Calculated properties

RbLaO2 (space group #166) / HSE06@PBE / calculated minimum vertical band gap 4.929 eV